Computed values

MnCdKCl5 (C2/c, #15) by r2SCAN+U+rVV10 → energy above the convex hull 51 meV/atom, D_calc 2.92 g/cc
Pca2_1 ZrO2(110) with a Fm-3m Cu(100) overlayer, lattice match 3 by r2SCAN+rVV10 with HSE06 band edges (remark: this method failed a lab check: a barrier's change between two metals on one substrate) → Ec − EF at the interface 1.89 eV, EF − Ev at the interface 3.61 eV [experimental value: Cu on ZrO2: Schottky barrier for electrons = 3.25 eV (ALD film on (100) Si, internal photoemission)]
GaAg3Ca2 (R-3m, #166) by r2SCAN meta-GGA → bulk elastic modulus 61 GPa
NbLiRb2Se4 (Fddd, #70) by HSE06 hybrid DFT → calculated band gap Eg 2.46 eV